YSc2In3Se6 (1 0 -1) surface [C2/m, monoclinic], outermost layer 2 Se, subsurface Se, from the bulk band edges; HSE; surface ionization energy: 3.59 eV
KCuSe [P63/mmc, hexagonal]; r²SCAN; bulk modulus B: 40 GPa